r2SCAN run on In2SnMoO8 (Cmmm) finished: bulk modulus B_0 = 186 GPa
r2SCAN run on Ag1 Cu1 Sc1 (P4/mmm) finished: ε_2 at 0.5 eV excluding the intraband (Drude) term = 15, ε_2 at 0.75 eV excluding the intraband (Drude) term = 12, ε_2 at 1 eV excluding the intraband (Drude) term = 16, ε_2 at 1.25 eV excluding the intraband (Drude) term = 21, ε_2 at 1.5 eV excluding the intraband (Drude) term = 15, ε_2 at 2 eV excluding the intraband (Drude) term = 16
HSE06+D3(BJ) run on Se5 Te1 Ti3 (P31m) finished: formation enthalpy = -1.20 eV/atom
r2SCAN run on Ga1 Rh1 V2 (P4/mmm) finished: largest magnetic moment from the spin density integrated over an atomic sphere = 1.12 μB, average spin splitting within 1 eV below the valence band maximum = 0.183 eV, average spin splitting in the lowest 1 eV of unoccupied states = 0.16 eV, maximum spin polarisation of the current = 5 %
LDA run on pentatungsten trisilicide (P4/nmm), Cu as a dilute alloying solute finished: solution enthalpy ΔH_sol of copper = 0.94 eV, enthalpy of solution of Cu at saturation = 0.94 eV, ΔV_rel(Cu) = -0.7 Å^3, ΔH_sol(saturation) − ΔH_sol(elemental reference) = 0.00 eV
HSE06 run on Al1 In2 N4 Sc1 (R-3m) finished: calculated E_g = 2.92 eV
r2SCAN run on potassium hydride (Fm-3m), (110) slab, top layer a half layer of KH, then KH, from the bulk band edges finished: surface ionisation energy = 4.13 eV
r2SCAN+rVV10 run on SrAuSb (F-43m) finished: formation enthalpy = -0.85 eV/atom
r2SCAN run on La3IrAg2 (Cmmm) finished: ε_2 at 3 eV excluding the intraband (Drude) term = 10, ε_2 at 5 eV excluding the intraband (Drude) term = 7.3
r2SCAN run on LaNi4Rh (Cmmm), (010) surface, ending in LaRh over Ni finished: work function φ = 3.29 eV
MS1 run on B1 Br2 K1 O3 Zn2 (R32) finished: formation enthalpy = -1.82 eV/atom
LDA run on AlB2-type chromium diboride finished: magnetic moment = 0.18 μB/atom
r2SCAN run on copper cadmium germanium sulfide (I-42m) finished: maximum longitudinal piezoelectric stress coefficient = 0.27 C/m2, max. longitudinal piezo coefficient d = 3.2 pC/N, max. piezo charge constant d (shear mode) = 6.7 pC/N, magnitude of d_h = 0.0 pC/N, largest longitudinal piezoelectric voltage constant = 33.2 mV m/N, square of the maximum thickness-mode electromechanical coupling factor = 0.5 %
r2SCAN+rVV10 and r2SCAN run on Ba3 La1 S6 Sc1 (R-3c) finished: Froehlich coupling parameter of the electron polaron = 3.12, conduction-band polaron binding energy = 112 meV, hole polaron coupling constant (Froehlich alpha) = 2.77, stabilisation energy of the hole polaron = 101 meV
r2SCAN run on Ge1 Ir2 La1 P1 (P4/nmm) finished: Re ε_r at 633 nm wavelength = 0.73, imaginary part of the dielectric constant at a wavelength of 633 nm = 14
MS0 run on RbTlO (R3m) finished: formation enthalpy = -0.93 eV/atom